Computed values

formula	space group	theory	result
CaGaO(BO₃)	Ccc2, No. 37	DFT-r2SCAN	Ca phonon band center 218 cm⁻¹; Ga phonon band center 255 cm⁻¹; B phonon band center 899 cm⁻¹; O phonon band center 489 cm⁻¹
BaLa2Sc2O7	P42/mnm	DFT-r2SCAN	Ba phonon band center 98 cm⁻¹; La phonon band center 136 cm⁻¹; Sc phonon band center 303 cm⁻¹; O phonon band center 356 cm⁻¹